Simulation summary

compound	space group	system	method	result
Cu2MoSe4	P-42m	interstitial Cu	r2SCAN+rVV10 with HSE06 band edges	unpaired electron count at charge +1 0.00; unpaired electron count at charge 0 1
orthorhombic K2GeAs2	Ibam	native As interstitial	r2SCAN+rVV10 with HSE06 band edges	unpaired electron count at charge +1 0.00; unpaired electron count at charge 0 1; unpaired electron count at charge -1 0.00